We ran HSE06 on YAsS (space group I4/mmm) and found that its theoretical Eg is 0.0 eV. When Cu₂Y₂S₅ (space group P4₂/m) is calculated with HSEsol, the mean atomic volume is 20 Å³/atom. When Ni7Ge2Si (space group I4/mmm) is calculated with r2SCAN, the worst-axis resistivity scaling figure of merit ρ0 × λ is 13.8 ×10⁻¹⁶ Ω m². When C₁₆H₁₀F₁₀KNO (space group P1̄) is calculated with r2SCAN+rVV10, the per-atom electron population of the occupied N(2p) states is 3.7, the VBM-referenced center of mass of the occupied N 2p partial DOS is -3.61 eV, the per-atom electron population of the occupied H(1s) states is 0.7, the VBM-referenced center of mass of the occupied H 1s partial DOS is -5.89 eV, the per-atom electron population of the occupied F(2p) states is 5.0 and the VBM-referenced center of mass of the occupied F 2p partial DOS is -7.25 eV. We ran r2SCAN on Sr2CuRuO6 (space group I4/m) and found that its site-averaged Cu spin moment (incl. induced contributions) is 1.05 Bohr magnetons and its site-averaged Ru spin moment (incl. induced contributions) is 2.03 Bohr magnetons. When Sn₂TlRbCl₆ (space group R3) is calculated with PBEsol, the theoretical Eg is 2.3 eV. We ran HSE06+SOC on p-type carriers in Sc₂SiO₇C (space group P1̄) (remark: The holes are so heavy that they may hop rather than move in bands, which the calculation assumes) and found that its Seebeck coefficient S at T = 900 K and doping concentration 1e+18 cm⁻³ is 802 μV/K, its Seebeck coefficient S at T = 900 K and doping concentration 1e+19 cm⁻³ is 604 μV/K, its Seebeck coefficient S at T = 900 K and doping concentration 1e+20 cm⁻³ is 405 μV/K and its Seebeck coefficient S at T = 900 K and doping concentration 1e+21 cm⁻³ is 204 μV/K. When ordered K₀.₇₅Na₀.₂₅Te (space group Immm) is calculated with r2SCAN+rVV10 shifted to the HSE06 gap, the theoretical optical absorption onset relative to Eg is 2.21 eV, the energy at which direct absorption first reaches 10 per micrometre is 3.13 eV, the α at 589 nm (direct transitions only) is 0.31 per μm and the ideal solar cell efficiency for a 0.5 μm thick absorber with direct absorption only is 3.1 %. We ran r2SCAN on IrRh₂S₆ (space group C2/m) and found that its hyperbolic bandwidth is 0.10 eV and its interband ε2 averaged over 800–2500 nm is 12. We ran r2SCAN on Nb₆MgO₁₆ (space group P1) (temperature: 300) and found that its lattice thermal conductivity along the most conductive direction at room temperature (BTE, r2SCAN) is 5.43 W/m-K, its isotopically pure average lattice thermal conductivity at room temperature (r2SCAN, BTE) is 4.29 W/m-K, its 4-phonon to total scattering rate ratio for heat-carrying modes (phonon BTE, r2SCAN, 300 K) is 4.5 %, its MFP below which phonons contribute 50% of κ_lat at room temperature (r²SCAN, BTE) is 23.8 nm, its κph,a (300 K, r2SCAN BTE) is 5.08 W/m-K and its lattice thermal conductivity along the b axis at room temperature (BTE, r2SCAN) is 4.60 W/m-K. When Cu₂Ba₂S₃ (space group C2/m) is calculated with r2SCAN+rVV10 (remark: without LO-TO splitting), the maximum zone-center phonon frequency (no LO-TO splitting) is 323 cm⁻¹. We ran r2SCAN+rVV10 on Pnma Ru4Si3(001) on Fm-3m CaS(100) and found that its smallest cross-interface atomic separation is 2.31 Å and its dipole potential step across the interface is 1.47 eV. We ran r2SCAN+rVV10 on amorphous In39Ga35Zn26 oxide (remark: a learned potential made the glass) and found that its amorphous limit of thermal conductivity (Cahill–Pohl) at room temperature is 0.94 W/m-K, its high-temperature limit of the Cahill-Pohl minimum thermal conductivity is 1.1 W/m-K, its longitudinal acoustic (LA) sound velocity vLA is 5.05 km s⁻¹ and its shear wave velocity is 2.55 km s⁻¹. We ran LDA on GeCl₃F₃Si (space group C2/m) (at 2 GPa) and found that its me* is 0.88 m0. When Ga₂CuAgTe₂Se₂ (space group C2) is calculated with r2SCAN+SOC (remark: The undoped crystal's own electrons and holes change the coefficient by 10 μV/K or more up to 10¹⁸ per cm³ at 600 K and up to 10¹⁹ at 900 K, and the second set's often at heavier doping and lower temperature too. Those values, of which some even have their sign reversed, hang on the gap, and on giving electrons and holes the same relaxation time. r2SCAN usually makes a gap too narrow. HSE06 gives these bands a gap of 1.07 eV), the intrinsic carrier density at room temperature is 1.4e+14 per cm³, the intrinsic carrier density at 600 K is 7.2e+16 per cm³ and the intrinsic carrier density at 900 K is 8.8e+17 per cm³. When ordered Sc₂RhIn₀.₅Ga₀.₅ (space group R3̄m) is calculated with r2SCAN, the theoretical Eg is 0.0 eV. When Al(100) on a Sb₂S₃(100) substrate is calculated with r2SCAN+rVV10, the smallest cross-interface atomic separation is 2.27 Å and the dipole potential step across the interface is -0.0933 eV. When CuLaGeF (space group P4/nmm) is calculated with r2SCAN, the mean atoms-in-molecules (AIM) basin volume for La is 20.4 Å³, the mean atoms-in-molecules (AIM) basin volume for Cu is 14.2 Å³, the mean atoms-in-molecules (AIM) basin volume for Ge is 22.9 Å³ and the mean atoms-in-molecules (AIM) basin volume for F is 13.2 Å³. We ran r2SCAN+rVV10 on InAs(110) on a cubic HfO₂(110) substrate and found that its work of separation (WoS) is 0.93 J/m^2, its smallest cross-interface atomic separation is 2.05 Å and its dipole potential step across the interface is 1.23 eV. We ran r2SCAN+U on MnLi₄Cl₆F (space group I4̄m2) and found that its electron DOS mass mde is 1.0 m0, its effective density of states in the conduction band at room temperature is 2.6e+19 per cm³, its exchange splitting between the conduction band minima of the two spin channels is 2.91 eV, its hole effective mass is 2.2 m0, its hole density-of-states effective mass is 1.6 m0 and its effective DOS Nv (T = 300 K) is 4.9e+19 per cm³. When double perovskite TiMgLa₂O₆ is calculated with r2SCAN, the elastic tensor component C44 is 105 GPa, the elastic tensor component C55 is 101 GPa, the elastic tensor component C66 is 84.5 GPa, the elastic tensor component C15 is -2.1 GPa, the elastic tensor component C25 is 1.4 GPa and the elastic tensor component C35 is -2.6 GPa. We ran r2SCAN on ScCuSe₂ (space group C2/m) and found that its EFG tensor eigenvalue Vzz for Cu is 0.76 ×10²¹ V/m², its asymmetry parameter η of the Cu EFG tensor is 0.32, its absolute value of the nuclear quadrupole coupling constant of copper is 4.06 MHz, its highest-frequency Cu NQR line is 2.06 MHz, its EFG tensor eigenvalue Vzz for Sc is 0.32 ×10²¹ V/m² and its asymmetry parameter η of the Sc EFG tensor is 0.27. We ran r2SCAN+rVV10 on LuN(100) on a cubic C(100) substrate, lattice match 3 and found that its work of separation (WoS) is 0.877 J/m^2, its smallest cross-interface atomic separation is 2.59 Å and its dipole potential step across the interface is -1.84 eV. When La2Bi2TeSe (space group P4mm) is calculated with r2SCAN+rVV10, the density of states at the Fermi level is 0.10 per eV per atom. We ran r2SCAN on La2NTeF (space group I-4m2) (at 300 K) and found that its median group velocity of heat-carrying phonons along the direction of lowest thermal conductivity is 1.8 km s⁻¹ and its median relaxation time of heat-carrying phonons along the lowest-κ direction is 16 ps. When ordered In₀.₇₅Ga₀.₂₅Te₀.₂₅S₀.₇₅ (space group Pm) (+1% equibiaxial strain in (001)) is calculated with r2SCAN, the lowest q = 0 optical phonon frequency ν_opt (minus sign if imaginary) is 42.35 cm⁻¹, the average high-frequency dielectric constant is 9.009 and the polarization-averaged long-wavelength refractive index is 3.002. When Sc₃Sb₂Se (space group Immm) (uniaxial strain ∥ [100]: -1.2%) is calculated with HSE06, the lowest q = 0 optical phonon frequency ν_opt (minus sign if imaginary) is 65.68 cm⁻¹. We ran r2SCAN+SOC on negative charge carriers (e⁻) in SmKTe₂ (space group R3̄m) and found that its Seebeck coefficient S at room temperature and doping concentration 1e+18 cm⁻³ is -528 μV/K, its Seebeck coefficient S at room temperature and doping concentration 1e+19 cm⁻³ is -332 μV/K, its Seebeck coefficient S at room temperature and doping concentration 1e+20 cm⁻³ is -151 μV/K and its Seebeck coefficient S at room temperature and doping concentration 1e+21 cm⁻³ is -43 μV/K. When Pa₂PI₂ (space group P3̄m1) is calculated with r2SCAN+rVV10, the formation enthalpy is -1.2 eV atom⁻¹. When La₃N₂Cl (space group P6₃/mmc) is calculated with r2SCAN, the interband part of Im ε(ω) at a photon energy of 0.5 eV is 12, the interband part of Im ε(ω) at a photon energy of 0.75 eV is 19, the interband part of Im ε(ω) at a photon energy of 1 eV is 20, the interband part of Im ε(ω) at a photon energy of 1.25 eV is 17, the interband part of Im ε(ω) at a photon energy of 1.5 eV is 7.7 and the interband part of Im ε(ω) at a photon energy of 2 eV is 2.2. When IrYb₆O₁₂ (space group R3̄) is calculated with r2SCAN shifted to the HSE06 gap, the theoretical optical absorption onset relative to Eg is 0.13 eV, the energy at which direct absorption first reaches 10 per micrometre is 1.93 eV, the α at 589 nm (direct transitions only) is 22 per μm and the ideal solar cell efficiency for a 0.5 μm thick absorber with direct absorption only is 23.8 %. When Ru-99 Moessbauer spectrometry of PtRh₇Ru₄ (space group P1̄) is calculated with r2SCAN, the average Mössbauer isomer shift (IS) referenced to ruthenium metal is -0.06 mm/s.